CuAu-ordered CuInS2
functional: PET-OMAD-S (machine-learned potential)
polycrystalline shear modulus in the Voigt-Reuss-Hill approximation: 23.34 GPa
polycrystalline Young's modulus (Hill): 63.28 GPa
max. Γ phonon freq. (computed cell): 311.3 1/cm
Poisson's ratio (Voigt–Reuss–Hill average): 0.355
longitudinal sound speed in the polycrystalline material: 4.633 km s⁻¹
vt (polycrystal): 2.195 km s⁻¹

CuS3Sb in R-3, #148, T = 600 K
functional: r2SCAN+rVV10
frequency at 50% cumulative lattice thermal conductivity: 42 1/cm
frequency at 90% cumulative lattice thermal conductivity: 105 1/cm

Cu3F3O4P in R3, #146
functional: r2SCAN+U
critical temperature for antiferromagnetic order: 49 K
magnetic transition temperature from mean-field theory (MFT): 72 K
TCW: -45 K
magnon band width: 41 meV
fastest spin-wave speed: 12 km s⁻¹

As8Fe3Pt in P2/m, #10
functional: DFT (r2SCAN)
electronic density of states at the Fermi level N(EF): 0.18 per eV per atom

Cl9CsRb2Sb2 in P-3m1, #164
functional: r2SCAN+rVV10
energy above the hull (EAH): 7 meV atom⁻¹
E_coh: 3.09 eV/atom
calculated density: 3.30 g/cm3
formation energy E_f calculated with spin–orbit coupling (SOC): -1.666 eV/atom

Ca2Pd2Al in Fdd2
functional: DFT (r2SCAN)
modulus of the palladium nuclear quadrupole coupling e²Qq/h: 174 MHz
highest Pd NQR frequency: 50.4 MHz
principal component of the electric field gradient at the aluminum site: -2.25 ×10²¹ V/m²
Al quadrupolar asymmetry parameter ηQ: 0.27
modulus of the aluminum nuclear quadrupole coupling e²Qq/h: 7.97 MHz
highest Al NQR frequency: 2.36 MHz

BaBi2Mg (100) in P4/nmm, #129, film thickness 4.7 Å
functional: HISS+SOC
surface ionization energy: 3.18 eV

ClCs3FH in P2_1/m, #11
functional: r2SCAN+rVV10
principal component of the electric field gradient at the hydrogen site: 0.033 ×10²¹ V/m²
H quadrupolar asymmetry parameter ηQ: 0.66
modulus of the hydrogen nuclear quadrupole coupling e²Qq/h: 0.0023 MHz
highest H NQR frequency: 0.0021 MHz
principal component of the electric field gradient at the chlorine site: -0.98 ×10²¹ V/m²
Cl quadrupolar asymmetry parameter ηQ: 0.84

Ba3STe2 in P-3m1, #164, T = 600 K
functional: r2SCAN+rVV10
median free path of the heat carriers: 11 nm
κ-weighted median phonon speed: 1.6 km s⁻¹
median lifetime of the phonons responsible for heat conduction: 6.4 ps

C14H6CoKN2O8 in I4_1/a, #88
functional: r2SCAN+SOC
spin-orbit-induced spin splitting in the valence band: 0.00 meV
valence-band linear Rashba/Dresselhaus spin-splitting coefficient: 0.00 eV Å
spin-splitting energy ΔE (CB): 0.00 meV
conduction-band spin-splitting constant α: 0.00 eV Å

Ge2Mg2Rh in C2/m, #12
functional: DFT (r2SCAN)
Im ε_inter at ħω = 3 eV: 16
Im ε_inter at ħω = 5 eV: 7.4

AlBaMg in I4/mmm, #139
functional: DFT (r2SCAN)
L* (CIELAB colour): 80
a* coordinate in CIELAB color space: -1
yellowness (b*): 1
C*: 1

AlGaRh4Sc2 in P4/mmm, #123
functional: DFT (r2SCAN)
450 nm reflectance: 41 %
550 nm reflectance: 48 %
633 nm reflectance: 57 %
650 nm reflectance: 57 %

GaPdRhSc in I-4m2, #119
functional: DFT (r2SCAN)
remark: metallic, and in good metals electrons carry most of the heat
ratio of bulk to shear moduli (K/G): 2.61
longitudinal speed of sound: 5.26 km s⁻¹
shear-wave speed cs: 2.65 km s⁻¹
average acoustic velocity: 2.97 km s⁻¹
Debye temperature θD: 356 K
κph,min: 0.95 W/m-K

Sc3CuZn2 in P4/mmm
functional: DFT (r2SCAN)
volume per atom: 18.0 Å3/atom

MnRuSn4 in I422, #97
functional: DFT (r2SCAN)
bulk elastic modulus: 96 GPa